First-principles data

vdW-DF2 run on RbKNa2SeS (#44) finished: volume of the unit cell = 716.5 Å³, number of formula units Z = 4
r2SCAN run on Sc3SiTe2 (R-3m) finished: volume of the unit cell (hexagonal axes) = 432.5 Å³, number of atoms in the cell = 18
r2SCAN run on Ca2Au6Ge3 (#167) finished: unit-cell volume (hexagonal axes) = 1333 Å³, number of formula units Z = 6
r2SCAN run on PdP4S5 (#136) finished: cell volume V = 1012 Å³, number of formula units Z = 4
r2SCAN run on VRh3Al2 (#123) finished: conventional cell volume = 80.28 Å³, number of atoms in the cell = 6, volume per atom = 13.38 Å³
r2SCAN run on Bi2Pt2O7 (Fd-3m) finished: unit cell volume (88 atoms) = 1133 Å³
r²SCAN+rVV10 run on Hg2O(NO3) (#14) finished: cell volume = 410.8 Å³, number of atoms in the cell = 28
MACE-MPA-0 (machine-learned potential) run on MoVN2 (P4/mmm) finished: conventional cell volume (Z = 1) = 37.65 Å³
r²SCAN+rVV10 run on Cs3VTe4 (#62) finished: unit cell volume (32 atoms) = 1408 Å³
PBEsol run on Fr2AgCl5 (#123) finished: unit-cell volume = 268.3 Å³, number of atoms in the cell = 8, volume per atom = 33.54 Å³
MEAM (force field) run on Mn2Fe3Ni3 (R-3m) finished: cell volume V (hexagonal axes) = 280.2 Å³, number of formula units Z = 3
r2SCAN run on ScCu4Al6Si2H (#44) finished: unit cell volume (Z = 2) = 381.1 Å³, volume per atom = 13.61 Å³
r2SCAN run on Li3W2N4 (#187) finished: cell volume (18 atoms) = 164.3 Å³
r²SCAN+rVV10 run on BaCu2Te2 (#62) finished: volume of the conventional unit cell = 506.6 Å³, number of formula units Z = 4, volume per atom = 25.33 Å³
SevenNet-0+D3(BJ) (machine-learned potential) run on zinc indium selenide (#40) finished: unit-cell volume (28 atoms) = 749.7 Å³
r²SCANh run on Cd4HgSeTe4 (#160) finished: conventional cell volume (hexagonal axes) = 1012 Å³, number of formula units Z = 3